Calculations on Ir7Al (space group Fm-3m) with GFN1-xTB (tight binding) yield a unit cell volume (Z = 4) of 458.8 Å³ and a volume per atom of 14.34 Å³.
With PET-OMat-S (machine-learned potential), we obtain for In3SbP2 (space group I-4m2) a unit cell volume (Z = 2) of 355.2 Å³.